compound	space group	functional	result
Mg2ZnTe3O12	Pbcn	HSE06	unit cell volume 822.2 Å³; number of atoms in the cell 72; volume per atom 11.42 Å³
L12 Pt3Sn	Pm-3m	optB88-vdW	unit cell volume 67.40 Å³; number of atoms in the cell 4; volume per atom 16.85 Å³
titanium(IV) telluride	P63/mmc	r2SCAN+rVV10	unit cell volume 164.1 Å³; number of formula units Z 2
Pb2SnCd2S5	R3m	PBEsol	unit cell volume (hexagonal axes) 684.9 Å³; number of atoms in the cell 30; volume per atom 22.83 Å³
Zr8Cu2FeNi	P422	MACE-MPA-0 (machine-learned potential)	unit cell volume 227.2 Å³; number of atoms in the cell 12
SbBN2	R3m	r2SCAN+rVV10	unit cell volume (hexagonal axes) 126.3 Å³; number of atoms in the cell 12
La4Y2O9	C2/m	r²SCAN	unit cell volume (Z = 2) 477.9 Å³
alpha-germanium(II) sulfide	-	rev-vdW-DF2	unit cell volume (8 atoms) 167.3 Å³
IrPt2Ag	Pmmm	optB88-vdW	unit cell volume (Z = 1) 63.27 Å³; volume per atom 15.82 Å³
Cu3Mn3PSb2	P3m1	PBEsol	unit cell volume (9 atoms) 149.8 Å³; volume per atom 16.65 Å³
CoPt2Ni8	C2/m	PET-OMat-S (machine-learned potential)	unit cell volume (22 atoms) 258.9 Å³
La4Ga2O	I4/mmm	r2SCAN+rVV10	unit cell volume (14 atoms) 383.7 Å³